Calculated properties

* NaBi$_3$S$_5$ (#15): r2SCAN+rVV10 bulk modulus 40 GPa
* FeB-type LaSi (#62): vdW-DF3-opt2 formation energy per atom -0.8 eV per atom [measured: formation enthalpy = -130 kJ/mol (298 K)]
* Sc$_4$C$_2$S (#63): r²SCAN elastic tensor component C$_{44}$ 75.1 GPa, elastic tensor component C$_{55}$ 76.0 GPa, elastic tensor component C$_{66}$ 94.4 GPa
* Mo$_6$ZnSi (#200): r²SCAN mean atomic volume 15 Å^3/atom
* Ca$_3$Ag$_2$F$_8$ (#10), (100)-oriented surface, d$_{slab}$ = 6.7 Å: HSE06 calculated minimum direct band gap 4.023 eV
* NaBaFeH$_6$ (#216): r²SCAN opposite-spin valence band edge below the VBM 0.69 eV, opposite-spin CBM relative to the overall CBM 0.67 eV
* amorphous La79Zr21 oxide: r2SCAN+rVV10 (remark: a learned potential made the glass) mass per unit volume 6.004 g/cm3, Young's modulus of elasticity 82.745 GPa, cation coordination number (mean) 6.377, bond length averaged over all bonds 2.392 Å, E$_{form}$ -3.683 eV per atom
* cubic PrN(100) on cubic CeO$_2$(110): r2SCAN+rVV10 with HSE06 band edges (remark: 4f levels left out) ΔE$_v$ (PrN relative to CeO$_2$) 2.29 eV, ΔE$_c$ (PrN relative to CeO$_2$) -0.77 eV